First-principles data

Crystal	Space group	Functional	Result
Zr3Al4C6	R-3m	DFT (r2SCAN)	cell volume V (hexagonal axes, 39 atoms) 475.0 Å³
AlGaGeSe2Si	#166	r2SCAN+rVV10	cell volume V (hexagonal axes) 852.8 Å³; number of atoms in the cell 36; volume per atom 23.69 Å³
Ca3Ga3GeH3Sn2	#146	DFT (PBEsol)	cell volume V (hexagonal axes, Z = 3) 673.9 Å³; volume per atom 18.72 Å³
Mg15Th	#187	DFT (r2SCAN)	cell volume V (16 atoms) 382.1 Å³
rock-salt ZrN	Fm-3m	DFT (r2SCAN)	cell volume V 96.48 Å³; number of formula units Z 4
NbP4Ta3	#25	DFT (PBE)	cell volume V 127.9 Å³; number of atoms in the cell 8; volume per atom 15.98 Å³
Au3Ca2	#164	DFT (PBEsol)	cell volume V (Z = 1) 121.1 Å³
sudburyite (PdSb)	-	DFT (LDA)	cell volume V (4 atoms) 79.09 Å³